crystal & space group & system & method & remark & net magnetization [μB/atom] \\
\hline
manganese iron oxide MnFe3O5 & Cmcm, no. 63 & - & r2SCAN+U & - & 0.00 \\
lanthanum cobalt nickel oxide La2CoNiO6 & R-3, no. 148 & (11-20) facet, 5.4 Å thin film & DFT (PBEsol) & - & 0.33 \\
iron zinc arsenide Fe3Zn3As4 & C2/m, no. 12 & - & r2SCAN+rVV10 & - & 0.00 \\
SrCuF4 & Pnma & - & r2SCAN+rVV10 & - & 0.00 \\
NaMgSb & F-43m & - & DFT (r2SCAN) & - & 0.00 \\
FeB-type lanthanum monosilicide & Pnma, no. 62 & - & rev-vdW-DF2 & - & 0.00 \\
Ti5NbGa4 & P4/mmm & - & DFT (r2SCAN) & - & 0.10 \\
RhPtNiGa intermetallic & F-43m, no. 216 & (110) facet, 8.4 Å thin film & DFT-LDA & - & 0.22 \\
vanadium silicide V3Si2 & P4/mbm, no. 127 & - & DFT (r2SCAN) & - & 0.16 \\
VC10N2H8F3 & I222, no. 23 & - & r2SCAN+rVV10 & - & 0.00 \\
copper zinc tin oxide CuZnSn2O6 & R3, no. 146 & - & DFT-LDA & - & 0.10 \\
CuPt-ordered In0.5Ga0.5Sb & R3m, no. 160 & - & r2SCAN+rVV10 & - & 0.00 \\
MnPdGa2 intermetallic & P4/mmm, no. 123 & - & DFT-LDA & not the ground state & 0.51 \\
K2InUBr6 & C2/m & - & r2SCAN+U & - & 0.30 \\
MnNiSe2O8 & P-3m1, no. 164 & - & MS2 & not the ground state & 0.58 \\
MgCoGa2 intermetallic & Pnma, no. 62 & - & DFT (r2SCAN) & - & 0.00 \\
Ba6Mg23 intermetallic & Fm-3m, no. 225 & - & DFT (r2SCAN) & - & 0.03 \\
iron titanium fluoride FeTiF6 & Immm, no. 71 & - & r2SCAN+U & - & 0.00 \\
lanthanum platinum arsenide La2PtAs2 & P63/mmc, no. 194 & - & r2SCAN+rVV10 & - & 0.00 \\
MnCu4In3 intermetallic & P3m1, no. 156 & lattice fixed to that of AgCu4In3 & DFT (r2SCAN) & - & 0.52 \\
CoNiPd2 intermetallic & P-6m2, no. 187 & - & hybrid DFT (HSE06) & - & 0.98 \\
tungsten boride W6B & C2/m, no. 12 & - & DFT (r2SCAN) & - & 0.00 \\
Sc2Ti3Sn4 intermetallic & P21/c, no. 14 & - & DFT (r2SCAN) & - & 0.27 \\
Mn2AlZn intermetallic & P4/mmm, no. 123 & - & optB86b-vdW & - & 1.33 \\
lanthanum magnesium antimonide La2Mg2Sb3 & C2/m, no. 12 & - & r2SCAN+rVV10 & - & 0.05 \\
sodium plutonium molybdenum oxide NaPuMo2O8 & I-4, no. 82 & - & DFT (r2SCAN) & - & 0.42 \\
LiSiSe & P-3m1, no. 164 & - & r2SCAN+rVV10 & - & 0.00 \\
CoV intermetallic & Pm-3m, no. 221 & +1% [110] uniaxial strain & hybrid DFT (HSE06) & - & 1.00 \\
CuAl2-type iron digermanide & - & -1.5% [001] uniaxial strain & WC & - & 0.39 \\
CoPd2 intermetallic & I4/mmm, no. 139 & - & DFT (r2SCAN) & - & 0.90 \\
CsRbGdLuO4 & Pmma, no. 51 & - & r2SCAN+rVV10 & - & 0.00 \\
sodium vanadium telluride NaVTe2 & C2/m, no. 12 & - & r2SCAN+rVV10 & - & 0.52 \\